Computed values

Formula, Space group, Method, Result
monoclinic La4CuTe3, P2/c, r²SCAN+rVV10, number of electrons in occupied 5d states per La atom 2.2; occupied La 5d band center relative to the Fermi level -2.32 eV; number of electrons in occupied 4f states per La atom 0.2; occupied La 4f band center relative to the Fermi level -2.17 eV; number of electrons in occupied 3d states per Cu atom 9.7; occupied Cu 3d band center relative to the Fermi level -3.10 eV
monoclinic Ca3Mg2Pd4, C2/m, r2SCAN, number of electrons in occupied 4d states per Pd atom 9.7; occupied Pd 4d band center relative to the Fermi level -2.96 eV
monoclinic (H3O)CF3SO3, P21/c, r²SCAN+rVV10, number of electrons in occupied 2p states per O atom 4.9; centre of gravity of the occupied O 2p states with respect to the top of the valence band -3.11 eV; number of electrons in occupied 2p states per F atom 5.3; centre of gravity of the occupied F 2p states with respect to the top of the valence band -4.90 eV
HfCo3B, Pm-3m, r2SCAN, number of electrons in occupied 5d states per Hf atom 3.0; occupied Hf 5d band center relative to the Fermi level -3.12 eV; number of electrons in occupied 3d states per Co atom 7.9; occupied Co 3d band center relative to the Fermi level -2.31 eV; number of electrons in occupied 2p states per B atom 2.8; occupied B 2p band center relative to the Fermi level -4.85 eV
rhombohedral KU(BO3)2, R-3, r²SCAN+U, number of electrons in occupied 3p states per K atom 6.0; centre of gravity of the occupied K 3p states with respect to the top of the valence band -11.73 eV; number of electrons in occupied 6d states per U atom 1.6; centre of gravity of the occupied U 6d states with respect to the top of the valence band -4.25 eV; number of electrons in occupied 5f states per U atom 2.5; centre of gravity of the occupied U 5f states with respect to the top of the valence band -1.50 eV
SbOF3, Immm, r²SCAN+rVV10, number of electrons in occupied 5s states per Sb atom 0.6; centre of gravity of the occupied Sb 5s states with respect to the top of the valence band -8.63 eV; number of electrons in occupied 5p states per Sb atom 0.9; centre of gravity of the occupied Sb 5p states with respect to the top of the valence band -5.20 eV; number of electrons in occupied 2p states per O atom 5.1; centre of gravity of the occupied O 2p states with respect to the top of the valence band -1.63 eV
sylvanite (AgAuTe4), -, r²SCAN+rVV10, number of electrons in occupied 5p states per Te atom 4.2; occupied Te 5p band center relative to the Fermi level -3.22 eV
monoclinic TlAgCd2Cl8, P2/m, r²SCAN+rVV10, number of electrons in occupied 6s states per Tl atom 1.1; centre of gravity of the occupied Tl 6s states with respect to the top of the valence band -7.13 eV; number of electrons in occupied 6p states per Tl atom 1.3; number of electrons in occupied 4d states per Ag atom 9.9; centre of gravity of the occupied Ag 4d states with respect to the top of the valence band -1.63 eV; number of electrons in occupied 4d states per Cd atom 10
queitite (Pb4Zn2Si3O11(SO4)), -, r2SCAN, number of electrons in occupied 6s states per Pb atom 1.9; centre of gravity of the occupied Pb 6s states with respect to the top of the valence band -5.19 eV; number of electrons in occupied 6p states per Pb atom 0.9; centre of gravity of the occupied Pb 6p states with respect to the top of the valence band -3.32 eV; number of electrons in occupied 3d states per Zn atom 9.9; centre of gravity of the occupied Zn 3d states with respect to the top of the valence band -4.29 eV
rhombohedral Ba2RhSn, R3m, r²SCAN+rVV10, number of electrons in occupied 5p states per Sn atom 3.3; occupied Sn 5p band center relative to the Fermi level -2.17 eV
triclinic C12H15N3O4, P1, r²SCAN+rVV10, number of electrons in occupied 2p states per N atom 3.5; centre of gravity of the occupied N 2p states with respect to the top of the valence band -5.10 eV
tetragonal NaFeO2, P41212, r²SCAN+U, number of electrons in occupied 3d states per Fe atom 5.7; centre of gravity of the occupied Fe 3d states with respect to the top of the valence band -4.61 eV; number of electrons in occupied 2p states per O atom 5.2; centre of gravity of the occupied O 2p states with respect to the top of the valence band -2.08 eV
tetragonal Pd3CuAu12, P4/mmm, r2SCAN, number of electrons in occupied 4d states per Pd atom 9.5; occupied Pd 4d band center relative to the Fermi level -2.05 eV; number of electrons in occupied 3d states per Cu atom 9.8; occupied Cu 3d band center relative to the Fermi level -2.24 eV; number of electrons in occupied 5d states per Au atom 9.8; occupied Au 5d band center relative to the Fermi level -4.22 eV
hexagonal ScCoAs, P-62m, r2SCAN, number of electrons in occupied 3d states per Sc atom 2.0; occupied Sc 3d band center relative to the Fermi level -2.78 eV; number of electrons in occupied 3d states per Co atom 7.9; occupied Co 3d band center relative to the Fermi level -2.03 eV; number of electrons in occupied 4s states per As atom 1.5; occupied As 4s band center relative to the Fermi level -12.32 eV
VCoIr, P63/mmc, r2SCAN, number of electrons in occupied 3d states per V atom 3.9; occupied V 3d band center relative to the Fermi level -2.85 eV; number of electrons in occupied 3d states per Co atom 7.8; occupied Co 3d band center relative to the Fermi level -2.79 eV; number of electrons in occupied 5d states per Ir atom 7.9; occupied Ir 5d band center relative to the Fermi level -4.08 eV
trigonal BaHfRuO6, P312, r2SCAN, number of electrons in occupied 2p states per O atom 4.9; centre of gravity of the occupied O 2p states with respect to the top of the valence band -2.79 eV
trigonal LiSrInF6, P312, r2SCAN, number of electrons in occupied 5s states per In atom 0.4; centre of gravity of the occupied In 5s states with respect to the top of the valence band -3.50 eV; number of electrons in occupied 5p states per In atom 0.5; centre of gravity of the occupied In 5p states with respect to the top of the valence band -2.00 eV; number of electrons in occupied 2p states per F atom 5.7; centre of gravity of the occupied F 2p states with respect to the top of the valence band -0.90 eV
orthorhombic NpMoC2, Pnma, r2SCAN, number of electrons in occupied 6d states per Np atom 2.5; number of electrons in occupied 5f states per Np atom 3.9; occupied Np 5f band center relative to the Fermi level -1.21 eV; number of electrons in occupied 4d states per Mo atom 4.8; occupied Mo 4d band center relative to the Fermi level -3.57 eV; number of electrons in occupied 2p states per C atom 3.0
monoclinic CsTl2UBr6, P21/c, r²SCAN+U, number of electrons in occupied 5f states per U atom 3.2; centre of gravity of the occupied U 5f states with respect to the top of the valence band -0.09 eV; number of electrons in occupied 4p states per Br atom 5.4; centre of gravity of the occupied Br 4p states with respect to the top of the valence band -3.27 eV
Sc3Zr2In, Pmc21, r2SCAN, number of electrons in occupied 5p states per In atom 2.6; occupied In 5p band center relative to the Fermi level -2.05 eV
CsTl2CeBr6, P21/c, r²SCAN+U, number of electrons in occupied 5p states per Cs atom 6.0; centre of gravity of the occupied Cs 5p states with respect to the top of the valence band -7.94 eV; number of electrons in occupied 6s states per Tl atom 2.0; centre of gravity of the occupied Tl 6s states with respect to the top of the valence band -4.30 eV; number of electrons in occupied 6p states per Tl atom 0.7; number of electrons in occupied 5d states per Ce atom 1.6
tetragonal CrCo5P, P4/mmm, r2SCAN, number of electrons in occupied 3d states per Cr atom 5.0; occupied Cr 3d band center relative to the Fermi level -2.84 eV; number of electrons in occupied 3d states per Co atom 7.9; occupied Co 3d band center relative to the Fermi level -2.33 eV; number of electrons in occupied 3p states per P atom 3.8; occupied P 3p band center relative to the Fermi level -5.82 eV
tetragonal Zr3Pd2In, P4/mmm, r2SCAN, number of electrons in occupied 4d states per Zr atom 3.0; occupied Zr 4d band center relative to the Fermi level -2.06 eV; number of electrons in occupied 4d states per Pd atom 9.2; occupied Pd 4d band center relative to the Fermi level -3.84 eV; number of electrons in occupied 5s states per In atom 1.1; occupied In 5s band center relative to the Fermi level -6.01 eV
monoclinic Ag2Au3In2, C2/m, r2SCAN, number of electrons in occupied 5p states per In atom 2.3; occupied In 5p band center relative to the Fermi level -3.77 eV
tetragonal LaAlSi, I-4m2, r2SCAN, number of electrons in occupied 5d states per La atom 2.3; occupied La 5d band center relative to the Fermi level -2.13 eV; number of electrons in occupied 4f states per La atom 0.1; occupied La 4f band center relative to the Fermi level -1.92 eV; number of electrons in occupied 3p states per Al atom 2.1; occupied Al 3p band center relative to the Fermi level -2.86 eV
monoclinic K2HgPdF6, P21/c, r2SCAN, number of electrons in occupied 2p states per F atom 5.7; centre of gravity of the occupied F 2p states with respect to the top of the valence band -3.47 eV
Ta4Mn3Co, Pmmm, r2SCAN, number of electrons in occupied 5d states per Ta atom 4.0; occupied Ta 5d band center relative to the Fermi level -2.86 eV; number of electrons in occupied 3d states per Mn atom 6.0; occupied Mn 3d band center relative to the Fermi level -1.96 eV; number of electrons in occupied 3d states per Co atom 7.7; occupied Co 3d band center relative to the Fermi level -2.87 eV
tetragonal NdFe2Si2, I4/mmm, r2SCAN, number of electrons in occupied 5d states per Nd atom 2.4; occupied Nd 5d band center relative to the Fermi level -2.66 eV; number of electrons in occupied 3d states per Fe atom 6.7; occupied Fe 3d band center relative to the Fermi level -2.66 eV; number of electrons in occupied 3p states per Si atom 3.1; occupied Si 3p band center relative to the Fermi level -3.12 eV
monoclinic CuZn(SO4)2, P21/c, r²SCAN+U, number of electrons in occupied 3d states per Cu atom 9.2; centre of gravity of the occupied Cu 3d states with respect to the top of the valence band -3.38 eV; number of electrons in occupied 3d states per Zn atom 10; centre of gravity of the occupied Zn 3d states with respect to the top of the valence band -3.97 eV; number of electrons in occupied 3p states per S atom 1.2; centre of gravity of the occupied S 3p states with respect to the top of the valence band -6.48 eV
tetragonal LaPd8Pt4, I4/mmm, r2SCAN, number of electrons in occupied 5d states per Pt atom 8.9; occupied Pt 5d band center relative to the Fermi level -3.33 eV
monoclinic RbFeNbS3, P21/m, r2SCAN, number of electrons in occupied 4p states per Rb atom 6.0; centre of gravity of the occupied Rb 4p states with respect to the top of the valence band -11.87 eV; number of electrons in occupied 3d states per Fe atom 6.6; centre of gravity of the occupied Fe 3d states with respect to the top of the valence band -2.85 eV; number of electrons in occupied 4d states per Nb atom 4.0; number of electrons in occupied 3p states per S atom 4.7
monoclinic Ru(NH3)2(NO)Cl3, P21/c, r²SCAN+rVV10, number of electrons in occupied 4d states per Ru atom 6.3; centre of gravity of the occupied Ru 4d states with respect to the top of the valence band -2.51 eV; number of electrons in occupied 2p states per O atom 3.9; centre of gravity of the occupied O 2p states with respect to the top of the valence band -7.00 eV; number of electrons in occupied 2p states per N atom 3.7; centre of gravity of the occupied N 2p states with respect to the top of the valence band -6.61 eV